First-principles data

AgPd12La4 (Im-3m, #229) by DFT (r2SCAN) -> hull distance 9 meV/atom, E_coh 4.75 eV per atom, electronic density of states at the Fermi level N(E_F) 0.24 per eV per atom, unrenormalised electronic heat capacity coefficient 9.5 mJ/(mol K²), density ρ 9.93 g/cm3
CuAsS (R-3m, #166) by r2SCAN+rVV10 -> hull distance 93 meV/atom, E_coh 3.57 eV per atom, electronic density of states at the Fermi level N(E_F) 0.66 per eV per atom, unrenormalised electronic heat capacity coefficient 4.68 mJ/(mol K²), density ρ 5.07 g/cm3 [measured: CuAsS (lautite, Pna21): density 4.818 g/cm³ (calculated from X-ray cell)]
BaSrPd4 (F-43m) by DFT (r2SCAN) -> hull distance 15 meV/atom, E_coh 4.01 eV per atom, electronic density of states at the Fermi level N(E_F) 0.26 per eV per atom, unrenormalised electronic heat capacity coefficient 3.72 mJ/(mol K²), density ρ 8.64 g/cm3
Ni9Hf2As (P4/mmm, #123) by DFT (r2SCAN) -> hull distance 51 meV/atom, E_coh 5.14 eV per atom, electronic density of states at the Fermi level N(E_F) 0.32 per eV per atom, unrenormalised electronic heat capacity coefficient 9.0 mJ/(mol K²), density ρ 10.96 g/cm3, E_form (SOC) -0.357 eV per atom
Pt3Ni2Al (Cmmm), (010) surface, 11.6 Å film by PBEsol+DMFT -> Sommerfeld parameter γ 47.160 mJ/(mol K²)
MoNb3 (Fm-3m, #225) by PBEsol with the coupling to phonons -> Sommerfeld constant γ 16.50 mJ/(mol K²) [measured: Nb0.75Mo0.25 (alloy, bcc, Im-3m): Sommerfeld coefficient 4.52 mJ/(mol K²)]
Ga2Mg7 (P-31m, #162) by DFT (r2SCAN) -> hull distance 86 meV/atom, E_coh 1.99 eV per atom, electronic density of states at the Fermi level N(E_F) 0.32 per eV per atom, unrenormalised electronic heat capacity coefficient 6.84 mJ/(mol K²), density ρ 2.73 g/cm3
TaNSe (R-3m, #166) by r2SCAN+rVV10 -> C_V at 50 K 13.2 J/(mol K), C_V at 100 K 33.0 J/(mol K), C_V at 200 K 51.9 J/(mol K), C_V at 298 K 61.2 J/(mol K), C_V at 600 K 70.5 J/(mol K), C_V at 1000 K 73.2 J/(mol K)